At the DFT-r2SCAN level, Mg₂ZnIn (Pmmm) shows a mean atomic volume of 20 Å^3/atom. At the DFT-r2SCAN level, SrCu₂Si (R-3m) shows a mean atomic volume of 20 Å^3/atom. According to DFT-r2SCAN, TaRh (Pmma) has a mean atomic volume of 16 Å^3/atom. According to optB86b-vdW, CoNi₃ (I4/mmm) has a mean atomic volume of 11 Å^3/atom.